With r2SCAN+U, we obtain for the yttrium titanium oxide YTiO<sub>3</sub> (space group No. 9) an energy above the convex hull of 43 meV per atom and a density of 4.81 g/cm³.

With DFT (r2SCAN), we obtain for Zn2KAsH2 (space group P2_1/m) an energy above the convex hull of 43 meV per atom, an E<sub>coh</sub> of 2.15 eV atom⁻¹ and a density of 3.48 g/cm³.

With r2SCAN+U, we obtain for the strontium lutetium tungsten oxide Sr<sub>2</sub>LuWO<sub>6</sub> (space group No. 12) an energy above the convex hull of 2 meV per atom and a density of 7.65 g/cm³.

Calculations on Fr<sub>2</sub>ZnFe(CN)<sub>6</sub> (space group No. 225) with DFT (r2SCAN) yield an energy above the convex hull of 0.0 meV per atom, a density of 4.31 g/cm³ and a ΔH<sub>f</sub> (incl. SOC) of -0.210 eV atom⁻¹.

With r2SCAN+rVV10, we obtain for C8H5Cl2NO (space group P21/c) an energy above the convex hull of 276 meV per atom, an E<sub>coh</sub> of 5.09 eV atom⁻¹ and a density of 1.68 g/cm³.

Calculations on GeSiF<sub>6</sub> (space group No. 69) with r2SCAN+rVV10 yield an energy above the convex hull of 121 meV per atom, an E<sub>coh</sub> of 4.61 eV atom⁻¹ and a density of 2.87 g/cm³.

With DFT (r2SCAN), we obtain for the barium zinc phosphide BaZn<sub>2</sub>P<sub>2</sub> (space group No. 139) an energy above the convex hull of 25 meV per atom, an E<sub>coh</sub> of 3.17 eV atom⁻¹ and a density of 5.15 g/cm³.

Calculations on triphylite (LiFePO<sub>4</sub>) with r2SCAN+U yield an energy above the convex hull of 0.0 meV per atom and a density of 3.60 g/cm³. In experiments on it, the density is 3.45 g/cm³ (triphylite).

Calculations on RbCuHfSe<sub>2</sub>S (space group No. 63) with DFT (r2SCAN) yield an energy above the convex hull of 0.0 meV per atom, an E<sub>coh</sub> of 4.53 eV atom⁻¹, a density of 5.97 g/cm³ and a ΔH<sub>f</sub> (incl. SOC) of -1.361 eV atom⁻¹.

Calculations on YOF (space group No. 62) with DFT (r2SCAN) yield an energy above the convex hull of 19 meV per atom, an E<sub>coh</sub> of 6.80 eV atom⁻¹ and a density of 5.00 g/cm³. Experimentally, YOF (phase not stated) has a density of 5.18 g/cm³.

With r2SCAN+rVV10, we obtain for C26H24Cd2N6O14 (space group P-1) an energy above the convex hull of 271 meV per atom, an E<sub>coh</sub> of 4.93 eV atom⁻¹ and a density of 1.92 g/cm³.

Calculations on the calcium chromium tantalum oxide Ca<sub>2</sub>CrTaO<sub>6</sub> (space group No. 11) with r2SCAN+U yield an energy above the convex hull of 27 meV per atom, a density of 5.89 g/cm³ and a ΔH<sub>f</sub> (incl. SOC) of -3.176 eV atom⁻¹.

Calculations on Cs2LiAsBr6 (space group Fm-3m) with r2SCAN+rVV10 yield an energy above the convex hull of 24 meV per atom, an E<sub>coh</sub> of 2.91 eV atom⁻¹ and a density of 4.42 g/cm³.

Calculations on Cs<sub>3</sub>AsSe<sub>4</sub> (space group No. 62) with r2SCAN+rVV10 yield an energy above the convex hull of 0.0 meV per atom, an E<sub>coh</sub> of 3.06 eV atom⁻¹ and a density of 4.36 g/cm³.

With DFT (r2SCAN), we obtain for Hg3GeS2F6 (space group C2/m) an energy above the convex hull of 0.0 meV per atom, an E<sub>coh</sub> of 3.08 eV atom⁻¹, a density of 6.81 g/cm³ and a ΔH<sub>f</sub> (incl. SOC) of -1.712 eV atom⁻¹.

Calculations on KLiSr2Cl6 (space group R3) with r2SCAN+rVV10 yield an energy above the convex hull of 89 meV per atom, an E<sub>coh</sub> of 3.99 eV atom⁻¹ and a density of 2.50 g/cm³.